Computed values

When Ti3Ag5 (Amm2) is calculated with DFT (LDA) (remark: doubtful: it includes the strain energy of another functional's geometry), the energy of mixing from Ti and Ag in the P63/mmc structure is 66.25 meV/atom.